P63/mmc NiSb(10-10) on Pnna GeAsSe(001)
functional: r2SCAN+rVV10
shortest film–substrate distance: 3.30 Å
interface dipole Δ: 0.13 eV

monoclinic TiS₃ (001) with a rhombohedral Bi (01-12) overlayer
functional: r2SCAN+rVV10
shortest film–substrate distance: 3.44 Å
interface dipole Δ: -0.99 eV